* tetragonal CaRhIrGa$_{2}$ (space group P4/nmm): r²SCAN imaginary dielectric function ε$_{2}$ (interband only) at 3 eV 10, imaginary dielectric function ε$_{2}$ (interband only) at 5 eV 4.5
* orthorhombic FeNiCu (space group Imm2): r²SCAN average volume per atom 11.3 Å³ per atom
* rhombohedral Na$_{4}$LiPa$_{3}$S$_{8}$ (space group R$\bar{3}$m): r²SCAN size of the spin moment per protactinium atom with spin-orbit interaction included 0.93 μ_B, spin contribution to the total magnetic moment with SOC 3.79 μB per formula unit
* monoclinic Hg$_{2}$CdTe$_{3}$ (space group Cc): r2SCAN+rVV10 Bader partial charge averaged over Hg sites 0.18 e, Bader partial charge averaged over Cd sites 0.59 e, Bader partial charge averaged over Te sites -0.31 e